Calculated properties

At the r2SCAN+rVV10 level, orthorhombic Cs3SbSe4 [Pnma, orthorhombic] shows a formation energy relative to the convex hull of 0.0 meV atom⁻¹, an atomization energy per atom of 3.08 eV atom⁻¹, a calculated density of 4.41 g/cm³ and a DFT+SOC formation energy of -1.085 eV atom⁻¹.